DFT results

## Hf3VNi4 [P4/mmm]
HSEsol results
remark: another spin order may be lower
total spin moment: 3.49 μB/formula unit

## Ca<sub>3</sub>Y<sub>2</sub>Ti<sub>3</sub>O<sub>12</sub> [Ia-3d, cubic]
r2SCAN results
magnetic moment: 0.00 μB/formula unit